monoclinic Cd7Hg3S8Cl4 (Cm, No. 8)
functional: r2SCAN+rVV10
volume of the unit cell: 1164 Å³
number of formula units Z: 2